DFT results

G0W0@PBEsol gives SnIn₃Au₄ (space group Pmm2) (start: PBEsol) an inelastic lifetime τ of 2 eV electrons from PBEsol-based G0W0 of 14.0 fs, an electron inelastic mean free path at 2 eV (G0W0 on top of PBEsol) of 15.5 nm, a PBEsol+G0W0 quasiparticle lifetime of holes 2 eV below the Fermi level of 14.4 fs, a PBEsol+G₀W₀ inelastic mean free path (IMFP) of 2 eV holes of 12.0 nm and an electron inelastic mean free path at 5 eV (G0W0 on top of PBEsol) of 2.6 nm.